DFT results

crystal; symmetry; case; theory; remark; result
Np2Se5; P42/nmc; -; HSE; -; theoretical E_gap 0.00 eV
Hf3O3N2; Cmcm; -; r²SCAN; without LO-TO splitting; maximum zone-center phonon frequency (no LO-TO splitting) 733 cm-1
V3N; P6322; on the lattice of W3N; PET-OMat-S (machine-learned potential); -; lowest zone-center optical phonon frequency (negative if imaginary) 51.93 cm-1
C9H6BrClO; P21/c; -; r2SCAN + spin-orbit coupling; -; "VB spin splitting 0.00 meV; valence-band spin-splitting constant 0.00 eV Å; SOC-induced conduction-band spin splitting 0.00 meV; SOC-induced spin-splitting parameter α (conduction band) 0.00 eV Å"
monoclinic hafnium(IV) oxide; P21/c; defect pair of Ca on the Hf site and N on the O site; HSE; -; "binding energy (positive if bound) for (Ca_Hf–N_O)^{2+} from Ca_Hf^{2-} + N_O^{4+} 2.70 eV; binding energy (positive if bound) for (Ca_Hf–N_O)^{0} from Ca_Hf^{2-} + N_O^{2+} 1.45 eV; binding energy (positive if bound) for (Ca_Hf–N_O)^{2-} from Ca_Hf^{2-} + N_O^{0} 0.13 eV; binding energy (positive if bound) for (Ca_Hf–N_O)^{3-} from Ca_Hf^{2-} + N_O^{-} -0.79 eV"
Y2AlTeSeBr3Cl2; C2; -; r²SCAN; -; formation enthalpy -1.90 eV atom⁻¹
NaCaOF; P4/mmm; -; r²SCAN; -; effective hole mass parallel to the ab plane 0.90 m_e
NaRhF6; Fm-3m; -; GGA-PBEsol; -; "density of states within about 0.2 eV of the Fermi energy 0.936 states/eV per atom; DOS spin polarization near E_F -100 %; Hill shear modulus 7.13 GPa; aggregate Young's modulus Y (VRH) 19.14 GPa; elastic stiffness constant C11 49.17 GPa; elastic stiffness constant C12 5.95 GPa"
SnSeS; P63mc; -; r2SCAN+rVV10; -; "one-dimensional r.m.s. amplitude of vibration of tin atoms at 0 K 0.040 Å; one-dimensional r.m.s. amplitude of vibration of selenium atoms at 0 K 0.044 Å; one-dimensional r.m.s. amplitude of vibration of sulfur atoms at 0 K 0.053 Å"
Tl6WO12; R-3; -; GGA-PBEsol; -; average volume per atom 13.6 Å³/atom
amorphous Ga28Sb12Se60; -; -; r2SCAN+rVV10; a learned potential made the glass; "vibrational specific heat (harmonic, T = 500 K) 0.300 J g⁻¹ K⁻¹; vibrational specific heat (harmonic, T = 600 K) 0.302 J g⁻¹ K⁻¹"
BaCu4SbP2; P4/mmm; -; r²SCAN; -; DOS at E_F with SOC 0.36 per eV per atom
TlInSeCl6; I-4; -1.6% uniaxial strain along [001]; r²SCAN; -; "cell parameter a 7.050 Å; lattice constant c 9.756 Å; density ρ 4.184 g/cc; mean nearest-neighbour distance 2.651 Å; shortest center-to-vertex distance in the Tl coordination polyhedron 3.483 Å; longest Tl bond length in the first coordination shell 3.525 Å"
Nb4GaC2P; P-6m2; -; r²SCAN; -; formation enthalpy -0.78 eV atom⁻¹
Zr3As; Pm-3n; -; HSE; -; bulk modulus B_0 109 GPa
Cd2GeSiP4; I-4; In on Cd's site, site 2a at 0 0 0, in the growth that favours it most; r2SCAN with HSE06 band edges; -; "formation energy at the VBM for charge state +1 -0.76 eV; formation energy at the VBM for charge state 0 1.29 eV; formation energy at the VBM for charge state -3 8.20 eV"